Computed values

Formula, Space group, Method, Remark, Magnetic moment per formula unit [μB]
Ho2CN2O2, P-3m1, DFT-PBEsol, other calculations of this phase find no net moment, 8.00
FePd2Ni, P4/mmm, LDA (VWN), -, 4.48
CsCuHfTe2S, Cmcm, r²SCAN+rVV10, -, 0.00
KVO3·H2O, P2_1, DFT-r2SCAN, -, 0.00
Y2CTe, P63/mmc, DFT-r2SCAN, -, 0.00
rhombohedral Cu9S5, -, r²SCAN+rVV10, -, 0.00
LuPaPt2, Pmc21, DFT-r2SCAN, -, 0.00
NiLiSe2, P-3m1, r²SCAN+rVV10, -, 1.0
Ga3Co, P4_2/mnm, vdW-DF-cx, -, 0.00
PtBrF, P3m1, r²SCAN+rVV10, -, 0.00
Th2FeS5, C2/c, DFT-r2SCAN, -, 0.00
Mg4Rh7P6, Im-3m, DFT-r2SCAN, -, 0.00
VSnYS5, P2_1/m, r²SCAN+rVV10, -, 0.00
Zn6TlNaK2O8, P1, DFT-r2SCAN, -, 0.00
InYSe3, Pnma, DFT-HSE06, -, 0.00
GeO5S, C2/c, DFT-r2SCAN, -, 0.00
Ba7PbBe4Ti7O26, Cm, DFT (LDA), -, 0.00
Ni13Y3B2, P6/mmm, DFT-PBE, other calculations of this phase find no net moment, 1.02
PrNaSe2, R-3m, DFT-r2SCAN, 4f moments left out, 0.00
AgCo2Rh, P3m1, DFT-PBE, another spin order may be lower, 3.90
W2TiVO8, Cmmm, HISS, not the ground state, 3.00
CoCa2LiH6, Fm-3m, DFT-r2SCAN, -, 0.00
huntite-type gadolinium iron borate, -, revPBE, in its own antiferromagnetic order, 0.00
FeF4, P21/c, r²SCAN+U, -, 0.00